Simulation summary

NiPdPt2O6 (Cmmm, no. 65) by r2SCAN+U -> c-axis electron effective mass 1.5 mₑ, electron effective mass along the b axis 1.7 mₑ, effective mass of electrons along the crystallographic a axis 3.0 mₑ
C4H10Cl4NbS2 (P2_1, no. 4) by r2SCAN+rVV10 -> effective electron mass at 7° to the a direction 20 mₑ, electron effective mass along the b axis 28 mₑ
Li10PbSi2O10 (C2/m, no. 12) by r²SCAN -> electron effective mass along the b axis 0.93 mₑ, c-axis electron effective mass 0.94 mₑ
KCa2PuBr8 (P2/m) by r2SCAN+rVV10 -> conduction-band effective mass along the [101] axis 13 mₑ